First-principles data

ZnCdO4 in P21/c by SevenNet-l3i5 (machine-learned potential) => unit-cell volume 138.6 Å³, number of formula units Z 2, volume per atom 11.55 Å³
Hg$_3$Se$_2$Te in Imm2 by DFT (PBE) (remark: doubtful) => volume of the conventional unit cell 392.5 Å³, number of atoms in the cell 12
Tl$_2$ScInCl$_6$ in Fm$\bar{3}$m by DFT (r2SCAN) => unit cell volume (40 atoms) 1276 Å³
Pd$_6$AuIn in P$\bar{6}$m2 by DFT (r2SCAN) => unit cell volume 126.2 Å³, number of formula units Z 1
LiAgCl$_2$ in R$\bar{3}$m by DFT (PBEsol) => unit cell volume (hexagonal axes) 221.4 Å³, number of atoms in the cell 12, volume per atom 18.45 Å³
zinc-blende SnC in F-43m by DFT (PBEsol) => conventional cell volume 127.6 Å³, number of atoms in the cell 8, volume per atom 15.95 Å³
NbCr$_4$Mo$_5$ in P4/mmm by GAM => conventional cell volume (10 atoms) 143.3 Å³
aluminum oxide (Al$_2$O$_3$) in Cmc2$_1$ by MACE-MPA-0+D3(BJ) (machine-learned potential) => unit-cell volume (20 atoms) 269.1 Å³, volume per atom 13.45 Å³